Simulation summary

Q: What does r2SCAN+rVV10 give for BeTi7B8C2 in P-3m1 (partner: Cu(001))?
A: The work of adhesion to Cu(001) (r2SCAN+rVV10) is 4.43 J m⁻² and the wetting ratio with the copper (001) surface calculated using r2SCAN with the rVV10 van der Waals correction is 1.08.